formula; space group; functional; remark; result
orthorhombic MoW3; Immm; PBE; -; "unit-cell volume 128.6 Å³; number of formula units Z 2; volume per atom 16.07 Å³"
tetragonal Ga5Ir; I4/mcm; r²SCAN; -; "unit-cell volume (24 atoms) 404.9 Å³; volume per atom 16.87 Å³"
monoclinic F6FeMnNa2; C2/m; CHGNet 0.3.0 (machine-learned potential); not the ground state; "unit-cell volume (20 atoms) 253.1 Å³; volume per atom 12.65 Å³"
orthorhombic As4Rb4TiZr; I222; HSE06; -; "unit-cell volume 717.0 Å³; number of formula units Z 2"
orthorhombic Hg5STe4; Imm2; Stillinger-Weber (force field); -; "unit-cell volume 634.4 Å³; number of formula units Z 2"
rhombohedral F20Hg7Mn3; R-3m; r2SCAN+U; -; "unit-cell volume (hexagonal axes) 1211 Å³; number of formula units Z 3"
TaVS5; Pm; PBE; -; "unit-cell volume (Z = 1) 155.5 Å³; volume per atom 22.21 Å³"
In2S3; R-3; PBEsol; -; "unit-cell volume (hexagonal axes) 684.6 Å³; number of atoms in the cell 30"
tetragonal AsLaORh; P4/nmm; LDA; -; "unit-cell volume 137.7 Å³; number of formula units Z 2; volume per atom 17.22 Å³"
rhombohedral F6FeFr; R-3m; r²SCAN; doubtful: two programs disagree under PBEsol; unit-cell volume (hexagonal axes, Z = 3) 433.3 Å³
W18O49; P2/m; PET-OMATPES (a learned potential that was trained on r2SCAN), at its own relaxed structure and not DFT's; -; "unit-cell volume 889.8 Å³; number of atoms in the cell 67"
tetragonal AsLi3S8Zn4; P-4; r²SCAN; -; "unit-cell volume 318.2 Å³; number of atoms in the cell 16"
orthorhombic MoTaW3; Fmm2; PET-OMat-S (machine-learned potential); -; "unit-cell volume (20 atoms) 328.9 Å³; volume per atom 16.44 Å³"
rhombohedral HfNb3O6; R-3; PBEsol; -; "unit-cell volume (hexagonal axes) 824.4 Å³; number of formula units Z 6; volume per atom 13.74 Å³"
monoclinic Cd5SSe2Te2; Cm; Stillinger-Weber (force field); -; "unit-cell volume 589.0 Å³; number of formula units Z 2"
LaRh2Si2O; I4/mmm; SevenNet-l3i5 (machine-learned potential); -; "unit-cell volume (12 atoms) 198.6 Å³; volume per atom 16.55 Å³"